First-principles data

CaAl2SiO6 in P2/c / DFT-r2SCAN / density of states effective mass for electrons: 0.46 mₑ / effective DOS N_c (T = 300 K): 7.7e+18 cm^-3 / energy offset of the second conduction band from the first: 1.40 eV / m_h: 4.7 mₑ / hole DOS effective mass: 9.6 mₑ / effective density of states in the valence band at 300 K: 7.5e+20 cm^-3
MnSi(BO3)2 in R-3 / r²SCAN+U / density of states effective mass for electrons: 11 mₑ / effective DOS N_c (T = 300 K): 9.3e+20 cm^-3 / energy of the next same-spin conduction band above the lowest conduction band: 0.01 eV / m_h: 5.3 mₑ / hole DOS effective mass: 15 mₑ / effective density of states in the valence band at 300 K: 1.5e+21 cm^-3
orthorhombic La4As2S9 in Pbcn / r²SCAN+rVV10 / density of states effective mass for electrons: 2.9 mₑ / effective DOS N_c (T = 300 K): 1.3e+20 cm^-3 / energy offset of the second conduction band from the first: 0.00 eV / m_h: 2.3 mₑ / hole DOS effective mass: 2.0 mₑ / effective density of states in the valence band at 300 K: 7.1e+19 cm^-3
rhombohedral WYRa2O6 in R-3m / r²SCAN+U / density of states effective mass for electrons: 2.0 mₑ / effective DOS N_c (T = 300 K): 6.9e+19 cm^-3 / energy of the next same-spin conduction band above the lowest conduction band: 0.00 eV / m_h: 3.7 mₑ / hole DOS effective mass: 6.2 mₑ / effective density of states in the valence band at 300 K: 3.9e+20 cm^-3
orthorhombic AgF2 in Pbcn / r²SCAN+rVV10 / density of states effective mass for electrons: 13 mₑ / effective DOS N_c (T = 300 K): 1.2e+21 cm^-3 / energy of the next same-spin conduction band above the lowest conduction band: 0.00 eV / m_h: 9.6 mₑ / hole DOS effective mass: 16 mₑ / effective density of states in the valence band at 300 K: 1.6e+21 cm^-3
triclinic C22H32S4 in P-1 / r²SCAN+rVV10 / density of states effective mass for electrons: 4.1 mₑ / effective DOS N_c (T = 300 K): 2.1e+20 cm^-3 / energy offset of the second conduction band from the first: 0.64 eV / m_h: 2.0 mₑ / hole DOS effective mass: 4.3 mₑ / effective density of states in the valence band at 300 K: 2.2e+20 cm^-3
NiPt3O8 in R-3m / r²SCAN+rVV10 / density of states effective mass for electrons: 7.7 mₑ / effective DOS N_c (T = 300 K): 5.3e+20 cm^-3 / energy offset of the second conduction band from the first: 0.20 eV / m_h: 4.9 mₑ / hole DOS effective mass: 15 mₑ / effective density of states in the valence band at 300 K: 1.5e+21 cm^-3
orthorhombic ScLa2LiS5 in Cmc2_1 / DFT-r2SCAN / density of states effective mass for electrons: 0.63 mₑ / effective DOS N_c (T = 300 K): 1.3e+19 cm^-3 / energy offset of the second conduction band from the first: 0.71 eV / m_h: 1.4 mₑ / hole DOS effective mass: 1.4 mₑ / effective density of states in the valence band at 300 K: 3.9e+19 cm^-3
tetragonal Bi2ErO4Cl in P4/mmm / DFT-r2SCAN / density of states effective mass for electrons: 0.29 mₑ / effective DOS N_c (T = 300 K): 4e+18 cm^-3 / energy offset of the second conduction band from the first: 2.29 eV / m_h: 1.0 mₑ / hole DOS effective mass: 2.0 mₑ / effective density of states in the valence band at 300 K: 6.9e+19 cm^-3
monoclinic K2H2P2O6·H2O in P2_1/c / DFT-r2SCAN / density of states effective mass for electrons: 1.0 mₑ / effective DOS N_c (T = 300 K): 2.7e+19 cm^-3 / energy offset of the second conduction band from the first: 0.48 eV / m_h: 8.4 mₑ / hole DOS effective mass: 6.9 mₑ / effective density of states in the valence band at 300 K: 4.6e+20 cm^-3
monoclinic PuLi2SbSe4 in P2/m / DFT-r2SCAN / density of states effective mass for electrons: 9.4 mₑ / effective DOS N_c (T = 300 K): 7.2e+20 cm^-3 / energy of the next same-spin conduction band above the lowest conduction band: 0.01 eV / m_h: 0.55 mₑ / hole DOS effective mass: 0.60 mₑ / effective density of states in the valence band at 300 K: 1.2e+19 cm^-3
trigonal PmCaKBr6 in P-31c / r²SCAN+rVV10 / density of states effective mass for electrons: 8.0 mₑ / effective DOS N_c (T = 300 K): 5.7e+20 cm^-3 / energy offset of the second conduction band from the first: 0.00 eV / m_h: 3.0 mₑ / hole DOS effective mass: 6.7 mₑ / effective density of states in the valence band at 300 K: 4.4e+20 cm^-3
monoclinic WSnFeO6 in C2/c / r²SCAN+U / density of states effective mass for electrons: 2.7 mₑ / effective DOS N_c (T = 300 K): 1.1e+20 cm^-3 / energy of the next same-spin conduction band above the lowest conduction band: 0.05 eV / m_h: 22 mₑ / hole DOS effective mass: 22 mₑ / effective density of states in the valence band at 300 K: 2.6e+21 cm^-3
triclinic C16H22CuN4O10 in P-1 / r²SCAN+rVV10 / density of states effective mass for electrons: 15 mₑ / effective DOS N_c (T = 300 K): 1.5e+21 cm^-3 / energy of the next same-spin conduction band above the lowest conduction band: 0.91 eV / E_CBM(opposite spin) − E_CBM: 0.92 eV / hole DOS effective mass: 13 mₑ / effective density of states in the valence band at 300 K: 1.1e+21 cm^-3
monoclinic PuFe2CsCl8 in C2 / r²SCAN+U+rVV10 / density of states effective mass for electrons: 13 mₑ / effective DOS N_c (T = 300 K): 1.2e+21 cm^-3 / energy of the next same-spin conduction band above the lowest conduction band: 0.01 eV / E_CBM(opposite spin) − E_CBM: 1.66 eV / hole DOS effective mass: 22 mₑ / effective density of states in the valence band at 300 K: 2.5e+21 cm^-3
orthorhombic Ag2TmGdTe4 in Cmm2 / r²SCAN+rVV10 / density of states effective mass for electrons: 1.1 mₑ / effective DOS N_c (T = 300 K): 2.8e+19 cm^-3 / energy of the next same-spin conduction band above the lowest conduction band: 0.06 eV / m_h: 0.43 mₑ / hole DOS effective mass: 0.42 mₑ / effective density of states in the valence band at 300 K: 6.9e+18 cm^-3